compound, symmetry, method, result
GaN, P63/mmc, rev-vdW-DF2, volume of the unit cell (Z = 2) 62.73 Å³; volume per atom 15.68 Å³
InTiSeS, R3m, r2SCAN+SOC, "cell volume V (hexagonal axes, Z = 3) 266.2 Å³"